Calculated properties

Q: What does r²SCAN give for Hf₄InC₂P (P6̄m2)?
A: The Hf 5d contribution to N(E_F) in states per eV per Hf atom is 0.56, the In 5s contribution to N(E_F) in states per eV per In atom is 0.027, the In 5p contribution to N(E_F) in states per eV per In atom is 0.16, the C 2p contribution to N(E_F) in states per eV per C atom is 0.070 and the P 3p contribution to N(E_F) in states per eV per P atom is 0.19.

Q: What does r²SCAN give for intermetallic MnNi₃Zn₄ (Immm)?
A: The Mn 3d contribution to N(E_F) in states per eV per Mn atom is 0.23, the Ni 3d contribution to N(E_F) in states per eV per Ni atom is 0.34 and the Zn 3d contribution to N(E_F) in states per eV per Zn atom is 0.009.

Q: What does r²SCAN give for intermetallic ZrTi₂Ni₉ (R3̄m)?
A: The Zr 4d contribution to N(E_F) in states per eV per Zr atom is 0.074, the Ti 3d contribution to N(E_F) in states per eV per Ti atom is 0.19 and the Ni 3d contribution to N(E_F) in states per eV per Ni atom is 0.18.

Q: What does r²SCAN give for Y₈C₃OSe₃ (R3̄m)?
A: The Y 4d contribution to N(E_F) in states per eV per Y atom is 0.55, the C 2p contribution to N(E_F) in states per eV per C atom is 0.073, the O 2p contribution to N(E_F) in states per eV per O atom is 0.015 and the Se 4p contribution to N(E_F) in states per eV per Se atom is 0.055.

Q: What does r2SCAN+rVV10 give for InSb₂Se (R3m)?
A: The In 5s contribution to N(E_F) in states per eV per In atom is 0.28, the In 5p contribution to N(E_F) in states per eV per In atom is 0.19, the Sb 5s contribution to N(E_F) in states per eV per Sb atom is 0.039, the Sb 5p contribution to N(E_F) in states per eV per Sb atom is 0.32 and the Se 4p contribution to N(E_F) in states per eV per Se atom is 0.33.

Task: estimate the r2SCAN+U result for Mg2Ni2RhO6 (C2/m).
Answer: Ni 3d contribution to N(E_F) in states per eV per Ni atom 0.14, Rh 4d contribution to N(E_F) in states per eV per Rh atom 2.17 and O 2p contribution to N(E_F) in states per eV per O atom 0.34

Q: What does r²SCAN give for La2Ir4InGe3 (P-4m2)?
A: The La 5d contribution to N(E_F) in states per eV per La atom is 0.73, the La 4f contribution to N(E_F) in states per eV per La atom is 0.10, the Ir 5d contribution to N(E_F) in states per eV per Ir atom is 0.51, the In 5s contribution to N(E_F) in states per eV per In atom is 0.058, the In 5p contribution to N(E_F) in states per eV per In atom is 0.51 and the Ge 4s contribution to N(E_F) in states per eV per Ge atom is 0.047.

Task: estimate the r²SCAN result for barium copper manganese selenide (BaCuMnSe₃) (Cmcm).
Answer: Ba 5d contribution to N(E_F) in states per eV per Ba atom 0.11, Cu 3d contribution to N(E_F) in states per eV per Cu atom 0.54, Mn 3d contribution to N(E_F) in states per eV per Mn atom 0.32 and Se 4p contribution to N(E_F) in states per eV per Se atom 0.61